Calculated properties

BiNiPtO<sub>6</sub> (bismuth nickel platinum oxide) in #102
functional: r2SCAN+U
Neel temperature: 71 K
T<sub>MFA</sub>: 117 K
paramagnetic Curie temperature θ<sub>p</sub>: -66 K
bandwidth of spin-wave excitations: 190 meV
maximum spin wave speed c<sub>max</sub>: 4.9 km/s
lowest magnon propagation speed: 3.3 km/s

VWO<sub>4</sub> (vanadium tungsten oxide) in #2
functional: r2SCAN+U
Neel temperature: 114 K
T<sub>MFA</sub>: 179 K
paramagnetic Curie temperature θ<sub>p</sub>: 58 K
bandwidth of spin-wave excitations: 120 meV
maximum spin wave speed c<sub>max</sub>: 8.8 km/s
lowest magnon propagation speed: 4.5 km/s

Ba<sub>2</sub>FeGe<sub>2</sub>O<sub>7</sub> in #113
functional: r2SCAN+U
Neel temperature: 3.5 K
T<sub>MFA</sub>: 8.7 K
paramagnetic Curie temperature θ<sub>p</sub>: -9.4 K
bandwidth of spin-wave excitations: 1.1 meV
maximum spin wave speed c<sub>max</sub>: 0.73 km/s

CuO<sub>8</sub>S<sub>2</sub>Sn in #2
functional: r2SCAN+U
Neel temperature: 0.73 K
T<sub>MFA</sub>: 1.9 K
paramagnetic Curie temperature θ<sub>p</sub>: -2.0 K
bandwidth of spin-wave excitations: 1.0 meV
maximum spin wave speed c<sub>max</sub>: 0.67 km/s
lowest magnon propagation speed: 0.13 km/s

SrRuO3 in Cmcm
functional: r²SCAN
Neel temperature: 203 K
T<sub>MFA</sub>: 458 K
paramagnetic Curie temperature θ<sub>p</sub>: -369 K
bandwidth of spin-wave excitations: 143 meV
maximum spin wave speed c<sub>max</sub>: 64 km/s
measured: SrRuO3 (perovskite, Pnma): Curie-Weiss temperature 161 K (magnetic susceptibility)

VWPt2 in Cmmm
functional: r²SCAN
Neel temperature: 440 K
T<sub>MFA</sub>: 655 K
bandwidth of spin-wave excitations: 470 meV
maximum spin wave speed c<sub>max</sub>: 120 km/s

CoO<sub>6</sub>P<sub>2</sub> in #15
functional: r2SCAN+U
Neel temperature: 16 K
T<sub>MFA</sub>: 22 K
paramagnetic Curie temperature θ<sub>p</sub>: -1.0 K
bandwidth of spin-wave excitations: 5.5 meV
maximum spin wave speed c<sub>max</sub>: 1.4 km/s
lowest magnon propagation speed: 0.80 km/s

PdAlCrO6 in P42nm
functional: r²SCAN
Neel temperature: 14 K
T<sub>MFA</sub>: 25 K
paramagnetic Curie temperature θ<sub>p</sub>: -5.5 K
bandwidth of spin-wave excitations: 30 meV
maximum spin wave speed c<sub>max</sub>: 3.9 km/s
lowest magnon propagation speed: 2.9 km/s

Br<sub>4</sub>F<sub>2</sub>K<sub>2</sub>V in #139
functional: r2SCAN+U+rVV10
Neel temperature: 2.0 K
T<sub>MFA</sub>: 4.7 K
paramagnetic Curie temperature θ<sub>p</sub>: -4.9 K
bandwidth of spin-wave excitations: 2.5 meV
maximum spin wave speed c<sub>max</sub>: 2.0 km/s

ordered VI<sub>1.5</sub>Br<sub>0.5</sub> in #12
functional: r2SCAN+U+rVV10
Neel temperature: 20 K
T<sub>MFA</sub>: 50 K
paramagnetic Curie temperature θ<sub>p</sub>: -33 K
bandwidth of spin-wave excitations: 12 meV
maximum spin wave speed c<sub>max</sub>: 3.1 km/s

CsGdZnS<sub>3</sub> (cesium gadolinium zinc sulfide) in #63
functional: r2SCAN+rVV10
Neel temperature: 4.1 K
T<sub>MFA</sub>: 9.9 K
paramagnetic Curie temperature θ<sub>p</sub>: -9.8 K
bandwidth of spin-wave excitations: 0.73 meV
maximum spin wave speed c<sub>max</sub>: 0.39 km/s

CrP<sub>2</sub>RbS<sub>7</sub> in #5
functional: r²SCAN
Neel temperature: 12 K
T<sub>MFA</sub>: 22 K
paramagnetic Curie temperature θ<sub>p</sub>: -27 K
bandwidth of spin-wave excitations: 4.5 meV
maximum spin wave speed c<sub>max</sub>: 3.1 km/s
lowest magnon propagation speed: 0.84 km/s